{"compound": "Bi₄MgNb₂O₁₂", "space_group": "I4/mmm", "method": "DFT (r2SCAN)", "energy of formation [eV/atom]": -1.99}
{"compound": "AlWO₄", "space_group": "Immm", "method": "DFT (r2SCAN)", "energy of formation [eV/atom]": -2.70}
{"compound": "RbNbOCl₄", "space_group": "C2", "method": "r²SCAN+rVV10", "energy of formation [eV/atom]": -2.12}
{"compound": "zinc blende HgTe", "method": "optB88-vdW", "energy of formation [eV/atom]": -0.14, "measured": "formation enthalpy -33.89 kJ/mol"}